Calculated properties

Formula; Symmetry; Method; Remark; Result
Cu2In2TeS3; C2; r2SCAN meta-GGA; -; "cell volume 371.8 Å³; number of atoms in the cell 16; volume per atom 23.24 Å³"
CaAuIn; P63/mmc; r2SCAN meta-GGA; -; "unit cell volume 142.1 Å³; number of atoms in the cell 6; volume per atom 23.68 Å³"
monoclinic Ba2Pd(AsO4)2; C2/m; r2SCAN+rVV10; -; "cell volume (26 atoms) 448.2 Å³; volume per atom 17.24 Å³"
Mn2SeTe; P3m1; r2SCAN meta-GGA; not the ground state; "unit cell volume 116.2 Å³; number of formula units Z 1; volume per atom 29.05 Å³"
RhPbS; P21/c; r2SCAN meta-GGA; -; volume of the unit cell (Z = 4) 239.4 Å³
L12 Ni3In; -; MACE-MPA-0 (machine-learned potential); -; unit cell volume (Z = 1) 52.32 Å³
triclinic Mg3In2Ga2; P-1; r2SCAN meta-GGA; -; "volume of the unit cell 151.5 Å³; number of formula units Z 1"
chalcopyrite AgGaS2; -; WC; -; "unit cell volume 340.3 Å³; number of atoms in the cell 16"
CaLaAuCu; F-43m; SOGGA; -; unit cell volume (Z = 4) 369.4 Å³
rhombohedral MgMn2F6; R3; PBE+U; -; conventional cell volume (hexagonal axes, Z = 3) 386.6 Å³
orthorhombic Sc2CoRh3Sn2; Fmmm; DFT (PBEsol); -; "cell volume 505.8 Å³; number of formula units Z 4"
monoclinic Na2(OH)I; C2/c; DFT (PBE); -; unit cell volume (Z = 8) 1012 Å³
orthorhombic Sb2Se3; Pnma; vdW-DF3-opt2; -; cell volume (20 atoms) 546.4 Å³
monoclinic Sc6AsP2Se3; C2/m; DFT-LDA; -; "unit cell volume 445.0 Å³; number of formula units Z 2; volume per atom 18.54 Å³"
CuZrF6; R-3; DFT (PBEsol); -; "unit cell volume (hexagonal axes) 364.3 Å³; number of formula units Z 3; volume per atom 15.18 Å³"
monoclinic ZrSiC2; Cm; PET-MAD-S 1.6 (machine-learned potential); -; "unit cell volume 488.7 Å³; number of formula units Z 10"
Sc2Mg2Hf3Al13; P4mm; r2SCAN meta-GGA; -; "cell volume (20 atoms) 348.4 Å³; volume per atom 17.42 Å³"
monoclinic Ba2LaRuO6; P21; r2SCAN meta-GGA; -; "unit cell volume 319.2 Å³; number of formula units Z 2"
HfSSe; C2/m; r2SCAN+D3(BJ); -; unit-cell volume (Z = 8) 569.2 Å³
cubic K6O(AsO4)Cl; F-43m; r2SCAN meta-GGA; -; "unit cell volume 1218 Å³; number of atoms in the cell 52"
V3S4; P63/m; DFT (PBEsol); -; "unit-cell volume 222.1 Å³; number of formula units Z 2"
CuInGeSe4; I-4; r2SCAN meta-GGA; -; "unit cell volume 360.9 Å³; number of atoms in the cell 14"
LiBeP; P-6m2; PET-OMat-S (machine-learned potential); doubtful: it relaxed to a cell whose proportions differ from the given one's by over 8%; "volume of the conventional unit cell 35.95 Å³; number of atoms in the cell 3"
trigonal Ba3HfO5; P3121; HSE06 hybrid DFT; -; unit cell volume (27 atoms) 504.4 Å³